Simulation summary

When Ca3Ga2O6 in I4/mmm is calculated with HSE06, the calculated band gap Eg is 3.30 eV.
When TaMo2O6 in P4_2/mnm is calculated with HSE06, the calculated band gap Eg is 0.92 eV.
We ran PBEsol on anhydrite (CaSO4) in Cmcm and found that its calculated band gap Eg is 6.07 eV.
When a random solid solution of LaSc0.375Ti0.625O3 in Pnma is calculated with HSE06, the calculated band gap Eg is 2.09 eV.
When Ruddlesden-Popper Sr3Fe2O6 in I4/mmm is calculated with HSE06 (remark: not the ground state; doubtful), the calculated band gap Eg is 1.26 eV.
We ran LDA on Ti2TaNbCu8 in C2/m ((010) plane strained biaxially by +1%) and found that its calculated band gap Eg is 0.00 eV.
We ran r²SCANh on Cs9In5Si7O26 in R3 and found that its calculated band gap Eg is 1.74 eV.
When U2Co3Ge in P6_3/mmc is calculated with r2SCAN, the calculated band gap Eg is 0.00 eV.
We ran HSE06 on Sr3Ac2N4 in C2/m and found that its calculated band gap Eg is 0.00 eV.
We ran HSE06 on PO2 in P21/m and found that its calculated band gap Eg is 6.17 eV.
When the (100) face of CaCoMnGe2 in I-4m2 (3.9 Å thick film) is calculated with GAM, the calculated band gap Eg is 0.00 eV.
We ran DD-r²SCANH with spin-orbit coupling on Sr2Be3Sc2B2O11 in I-4m2 and found that its calculated band gap Eg is 7.26 eV.
When copper(II) selenite in P-1 is calculated with HSE06, the calculated band gap Eg is 3.15 eV. Experiment gives CuSeO3 (phase not stated) a band gap of 3.9 eV.
When C40H32N2O2 in C2 is calculated with HSE06, the calculated band gap Eg is 2.85 eV.
We ran r2SCAN on Zn3Ga10GeAs14 in C2 and found that its calculated band gap Eg is 0.00 eV.
We ran r²SCAN+rVV10 on CuAsCl in R-3m and found that its calculated band gap Eg is 0.29 eV.
We ran HSE06 on MgSn3Br8 in C222 and found that its calculated band gap Eg is 1.78 eV.
We ran HSE06 on CsLi2LaI6 in R3 and found that its calculated band gap Eg is 4.28 eV.
We ran r2SCAN on EuY2UN4 in P2_1/m and found that its calculated band gap Eg is 0.00 eV.
When Ag6SbPS6 in R3 is calculated with PBE0@PBE, the calculated band gap Eg is 2.49 eV.
When YAu4Ga in Cmmm is calculated with PBEsol, the calculated band gap Eg is 0.00 eV.
We ran HSE06 on Ti4Si2SnPb in P2/m and found that its calculated band gap Eg is 0.00 eV.
When Na2RaSn in Pmmn is calculated with r2SCAN, the calculated band gap Eg is 0.00 eV.
When InBNP in R3m (under 10 GPa) is calculated with SCAN+rVV10, the calculated band gap Eg is 0.44 eV.
When RbSb(SO4)F2 in Pna2_1 is calculated with HSE06, the calculated band gap Eg is 6.24 eV.
When MgAl2Se4 spinel is calculated with evGW0@r²SCAN, the calculated band gap Eg is 2.97 eV.
We ran HSEsol on Nb10SnPb in C2/m and found that its calculated band gap Eg is 0.00 eV.
When La6In2NF in Fm-3m is calculated with r²SCAN+rVV10, the calculated band gap Eg is 0.00 eV.
We ran RS-DDH on Mg2TeO5 in Cmcm and found that its calculated band gap Eg is 5.33 eV.
We ran r2SCAN on SrAuF6 in C2/m and found that its calculated band gap Eg is 0.86 eV.
When Hg3WN4 in I-42m (ε_[001] = +1%, uniaxial) is calculated with r2SCAN (remark: doubtful: the gap is so narrow that the bands may be crossed or inverted), the calculated band gap Eg is 0.04 eV.
We ran HSE06+D3(BJ) on ZrPt2S2Se4 in P3m1 (+3% shear strain between [11-20] and [1-100]) and found that its calculated band gap Eg is 0.00 eV.